First-principles data

According to r2SCAN meta-GGA, Pu₃Si₂ [#14] has a magnetic moment of 3.40 μB per atom. According to GGA-PBEsol, HfSn₃O₈ [#47] has a formation energy of -2.18 eV per atom. At the r²SCAN+U+rVV10 level, the (10-1) surface of CuP2O6 [C2/c] (remark: may be polar) shows a surface energy of 1.50 J/m². According to HSE06 with r²SCAN's spin-orbit shift, the Sb₂Te₂Se/SnS₂ vdW heterojunction has a theoretical lower sheet's gap of 2.46 eV and a theoretical upper sheet's gap of 0.762 eV.